Computed values

- ScTa2C2 (space group R-3m): r²SCAN volume of the unit cell (hexagonal axes) 200.7 Å³, number of atoms in the cell 15
- SrZrGe2O7 (space group C2): SevenNet-l3i5 (machine-learned potential) cell volume (Z = 2) 318.2 Å³
- GeSi4C5 (space group I-4): r²SCAN cell volume 212.6 Å³, number of formula units Z 2, volume per atom 10.63 Å³
- LaPt (space group P6_3/mmc): r²SCAN unit cell volume 106.5 Å³, number of formula units Z 2, volume per atom 26.62 Å³
- CdIn2Se4 (space group P-42m): r²SCAN+rVV10 cell volume 200.1 Å³, number of atoms in the cell 7
- calcium magnesium dioxide (space group Pmmn): MACE-MPA-0 (machine-learned potential) unit cell volume 95.20 Å³, number of formula units Z 2
- rocksalt lanthanum monoselenide: DFT-LDA unit-cell volume (Z = 4) 213.6 Å³
- zinc aluminum sulfide (space group Fd-3m): r²SCAN cell volume 1004 Å³, number of atoms in the cell 56
- yttrium metaborate (space group C2/c): r²SCAN+rVV10 volume of the conventional unit cell 379.2 Å³, number of formula units Z 4
- YMo2N3 (space group P2/m): r²SCAN volume of the unit cell 231.7 Å³, number of formula units Z 3
- Ir3Ag (space group Cmmm): GGA-PBE volume of the conventional unit cell 120.9 Å³, number of formula units Z 2
- AlGa3N4 (space group I-42m): PET-OMAD-S (machine-learned potential) unit cell volume 178.5 Å³, number of atoms in the cell 16
- BaCaSnAsP (space group Cmc2_1): MACE-MPA-0 (machine-learned potential) unit-cell volume (20 atoms) 596.0 Å³, volume per atom 29.80 Å³
- GaGe (space group I-4m2): GGA-PBEsol cell volume V (Z = 2) 73.08 Å³, volume per atom 18.27 Å³
- TiAgAl2 (space group I-4m2): EAM (force field) cell volume (Z = 2) 138.7 Å³
- NdMnWO6 (space group P21): r²SCAN+U unit-cell volume (18 atoms) 229.7 Å³